Computed values

- CuS in Fm-3m: rSCAN unit cell volume (8 atoms) 115.1 Å³
- Zr<sub>2</sub>CoPdSi<sub>2</sub> in C2/m: r2SCAN unit cell volume (12 atoms) 186.7 Å³, volume per atom 15.56 Å³
- AgSn<sub>2</sub> in P6/mmm: PET-OMAD-S (machine-learned potential) unit cell volume 69.76 Å³, number of atoms in the cell 3
- C15 HfNi2 in Fd-3m: r2SCAN unit cell volume 323.5 Å³, number of formula units Z 8
- Ga<sub>2</sub>Al<sub>2</sub>P<sub>3</sub>Sb in R3m: rev-vdW-DF2 unit cell volume (hexagonal axes) 552.9 Å³, number of formula units Z 3
- CaLaCu<sub>2</sub>Si<sub>4</sub> in Amm2: r2SCAN unit cell volume 290.7 Å³, number of formula units Z 2
- Na3LuCl6 in R3: HSE06 unit cell volume (hexagonal axes, 30 atoms) 786.2 Å³, volume per atom 26.21 Å³
- SrPa<sub>9</sub>O<sub>20</sub> in P-1: r2SCAN unit cell volume 411.9 Å³, number of formula units Z 1